Simulation summary

Q: What does PBE+D3(BJ) give for a sheet of CdI2-type MgBr2 (space group P-3m1) (2 layers)?
A: The energy of cleavage is 0.22 J/m^2.